Formula	Symmetry	Method	Energy above the convex hull [meV/atom]	Cohesive energy [eV per atom]	Density of states at the Fermi energy [per eV per atom]	γ_band [mJ/(mol K²)]	Calculated density [g/cm3]
BaMg₂Ge₂	P4/nmm	r²SCAN	34	3.17	0.25	2.95	4.44